At the HSE06 + spin-orbit coupling level, orthorhombic Ba<sub>2</sub>AgSi<sub>3</sub> (#70) shows an electron mass in the lightest direction of 0.52 m_e, an electron mass in the heaviest direction of 1.2 m_e, an electron density of states mass of 0.81 m_e, an effective density of conduction states at 300 K of 1.8e+19 per cm³, a hole mass of 0.95 m_e and a hole mass in the lightest direction of 0.67 m_e.